We ran r2SCAN on Th7Ir3 (P63mc, hexagonal) and found that its average volume per atom is 27.7 Å³/atom.
When Ag2HgSiSeTe3 (Cm, monoclinic) is calculated with HSE06, the average volume per atom is 30.3 Å³/atom.
When MgGaIrO5 (P-1) is calculated with r2SCAN, the average volume per atom is 10.6 Å³/atom.
We ran HSE06 on W2SO5 (P4mm, tetragonal) and found that its average volume per atom is 19.2 Å³/atom.